* NiAs-type titanium monosulphide: DFT-r2SCAN crystal density 4.35 g cm⁻³, energy relative to competing phases 281 meV/atom, cohesive energy Ec 5.19 eV atom⁻¹, total density of states (TDOS) at EF 0.68 per eV per atom; vs measured: density 4.57 g/cm³ (x-ray)
* CsOsCl3 (P63/mmc): DFT-r2SCAN crystal density 5.17 g cm⁻³, energy relative to competing phases 383 meV/atom, cohesive energy Ec 3.50 eV atom⁻¹
* Hf5Ge3Si (P63/mcm): BEEF-vdW crystal density 11.42 g cm⁻³, total density of states (TDOS) at EF 0.37 per eV per atom
* LiTi2Ru3 (P-3m1): DFT-r2SCAN crystal density 8.21 g cm⁻³, energy relative to competing phases 155 meV/atom, cohesive energy Ec 5.38 eV atom⁻¹, total density of states (TDOS) at EF 0.69 per eV per atom
* PdHg4 (Im-3m): DFT-r2SCAN crystal density 12.17 g cm⁻³, energy relative to competing phases -25 meV/atom, cohesive energy Ec 1.32 eV atom⁻¹, total density of states (TDOS) at EF 0.23 per eV per atom
* BeNH (beryllium imide) (P4/nmm): optB86b-vdW crystal density 1.85 g cm⁻³, energy relative to competing phases -3 meV/atom
* KB2H7 (Cm), ISPIN = 1: DFT-PBE crystal density 0.98 g cm⁻³, cohesive energy Ec 3.16 eV atom⁻¹
* BaCuP (P63/mmc): DFT-PBE crystal density 5.44 g cm⁻³, energy relative to competing phases -71 meV/atom, cohesive energy Ec 3.74 eV atom⁻¹, total density of states (TDOS) at EF 0.14 per eV per atom
* Cs5Pb3F15 (P63mc): r²SCAN+rVV10 crystal density 5.60 g cm⁻³, energy relative to competing phases 35 meV/atom, cohesive energy Ec 3.83 eV atom⁻¹
* double perovskite barium yttrium tantalate (Fm-3m): DFT-r2SCAN crystal density 7.02 g cm⁻³, energy relative to competing phases -85 meV/atom, cohesive energy Ec 6.78 eV atom⁻¹
* BaTiS3 (barium titanium trisulfide) (Pm-3m): r²SCAN+rVV10 crystal density 4.22 g cm⁻³, energy relative to competing phases 51 meV/atom, cohesive energy Ec 5.20 eV atom⁻¹
* NaTl2ScI6 (Fm-3m): DFT-r2SCAN crystal density 5.00 g cm⁻³, energy relative to competing phases 86 meV/atom, cohesive energy Ec 2.77 eV atom⁻¹
* NbPt2 (Cmcm), ISPIN = 1: DFT-PBE crystal density 16.45 g cm⁻³, cohesive energy Ec 6.71 eV atom⁻¹, total density of states (TDOS) at EF 0.73 per eV per atom
* BaIr2GeAs (I4mm): DFT-r2SCAN crystal density 10.23 g cm⁻³, energy relative to competing phases -15 meV/atom, cohesive energy Ec 5.35 eV atom⁻¹, total density of states (TDOS) at EF 0.40 per eV per atom
* HfZr2N3 (I4/mmm): DFT-r2SCAN crystal density 9.36 g cm⁻³, cohesive energy Ec 7.28 eV atom⁻¹, total density of states (TDOS) at EF 0.31 per eV per atom
* Ag2MnF6 (P-3m1): DFT-r2SCAN crystal density 5.80 g cm⁻³, cohesive energy Ec 3.65 eV atom⁻¹